Calculated properties

trigonal Mg1 O9 Ru2 Sr3 (P-3m1, No. 164), 99Ru Mössbauer spectrum
functional: DFT-r2SCAN
Ru isomer shift relative to Ru metal: 0.09 mm/s
quadrupole coupling eQV_zz at the Ru site: -0.04 mm/s
principal component of the electric field gradient at the ruthenium site: -0.54 ×10²¹ V/m²
η$_Q$(Ru): 0.00

ZrRu3B (Pm-3m), 99Ru Mössbauer spectrum
functional: DFT-r2SCAN
Ru isomer shift relative to Ru metal: -0.17 mm/s
quadrupole coupling eQV_zz at the Ru site: -0.73 mm/s
principal component of the electric field gradient at the ruthenium site: -9.37 ×10²¹ V/m²
η$_Q$(Ru): 0.00

NaLi3Ru2O6 (C2/m), 99Ru Mössbauer spectrum
functional: DFT-r2SCAN
Ru isomer shift relative to Ru metal: -0.28 mm/s
quadrupole coupling eQV_zz at the Ru site: -0.43 mm/s
principal component of the electric field gradient at the ruthenium site: -5.50 ×10²¹ V/m²
η$_Q$(Ru): 0.26

orthorhombic Fe1 O7 Ru1 Y2 (Imma, No. 74), 99Ru Mössbauer spectrum
functional: DFT-r2SCAN
Ru isomer shift relative to Ru metal: 0.03 mm/s
quadrupole coupling eQV_zz at the Ru site: 0.60 mm/s
principal component of the electric field gradient at the ruthenium site: 7.71 ×10²¹ V/m²
η$_Q$(Ru): 0.63

12H-Na$_2$Ba$_6$Ru$_2$V$_2$O$_{17}$, 99Ru Mössbauer spectrum
functional: DFT-r2SCAN
Ru isomer shift relative to Ru metal: 0.09 mm/s
quadrupole coupling eQV_zz at the Ru site: -0.11 mm/s
principal component of the electric field gradient at the ruthenium site: -1.39 ×10²¹ V/m²
η$_Q$(Ru): 0.04

monoclinic La6 Pd2 Ru1 (P2$_1$/c, No. 14), 99Ru Mössbauer spectrum
functional: DFT-r2SCAN
Ru isomer shift relative to Ru metal: 0.46 mm/s
quadrupole coupling eQV_zz at the Ru site: 0.14 mm/s
principal component of the electric field gradient at the ruthenium site: 1.79 ×10²¹ V/m²
η$_Q$(Ru): 0.98

orthorhombic C1 Ca1 Ge1 Ru2 (Cmcm, No. 63), 99Ru Mössbauer spectrum
functional: DFT-r2SCAN
Ru isomer shift relative to Ru metal: -0.21 mm/s
quadrupole coupling eQV_zz at the Ru site: -0.66 mm/s
principal component of the electric field gradient at the ruthenium site: -8.46 ×10²¹ V/m²
η$_Q$(Ru): 0.80

LaRu3Si7 (R-3c), 99Ru Mössbauer spectrum
functional: DFT-r2SCAN
Ru isomer shift relative to Ru metal: -0.21 mm/s
quadrupole coupling eQV_zz at the Ru site: 0.23 mm/s
principal component of the electric field gradient at the ruthenium site: 2.93 ×10²¹ V/m²
η$_Q$(Ru): 0.99

tetragonal Ru2 Tl1 Y3 (P4/mmm, No. 123), 99Ru Mössbauer spectrum
functional: DFT-r2SCAN
Ru isomer shift relative to Ru metal: -0.15 mm/s
quadrupole coupling eQV_zz at the Ru site: 0.20 mm/s
principal component of the electric field gradient at the ruthenium site: 2.57 ×10²¹ V/m²
η$_Q$(Ru): 0.00

orthorhombic Cu1 F8 Li2 Ru1 (Cmmm, No. 65), 99Ru Mössbauer spectrum
functional: DFT-r2SCAN
Ru isomer shift relative to Ru metal: -0.31 mm/s
quadrupole coupling eQV_zz at the Ru site: 1.29 mm/s
principal component of the electric field gradient at the ruthenium site: 16.6 ×10²¹ V/m²
η$_Q$(Ru): 0.18

tetragonal Mg1 Ru2 Si2 (I4/mmm, No. 139), 99Ru Mössbauer spectrum
functional: DFT-r2SCAN
Ru isomer shift relative to Ru metal: -0.32 mm/s
quadrupole coupling eQV_zz at the Ru site: 0.68 mm/s
principal component of the electric field gradient at the ruthenium site: 8.72 ×10²¹ V/m²
η$_Q$(Ru): 0.00

tetragonal Pd1 Ru2 Zr3 (P4/mmm, No. 123), 99Ru Mössbauer spectrum
functional: DFT-r2SCAN
Ru isomer shift relative to Ru metal: 0.01 mm/s
quadrupole coupling eQV_zz at the Ru site: 0.10 mm/s
principal component of the electric field gradient at the ruthenium site: 1.29 ×10²¹ V/m²
η$_Q$(Ru): 0.00

cubic Laves phase NpRu$_2$, 99Ru Mössbauer spectrum
functional: DFT-r2SCAN
Ru isomer shift relative to Ru metal: 0.16 mm/s
quadrupole coupling eQV_zz at the Ru site: -0.53 mm/s
principal component of the electric field gradient at the ruthenium site: -6.80 ×10²¹ V/m²
η$_Q$(Ru): 0.00

cubic Ag4 O19 Ru6 (I23, No. 197), 99Ru Mössbauer spectrum
functional: DFT-r2SCAN
Ru isomer shift relative to Ru metal: 0.15 mm/s
quadrupole coupling eQV_zz at the Ru site: 0.48 mm/s
principal component of the electric field gradient at the ruthenium site: 6.14 ×10²¹ V/m²

cubic Ge1 Mg1 Rh1 Ru1 (F-43m, No. 216), 99Ru Mössbauer spectrum
functional: DFT-r2SCAN
Ru isomer shift relative to Ru metal: -0.65 mm/s
quadrupole coupling eQV_zz at the Ru site: 0.00 mm/s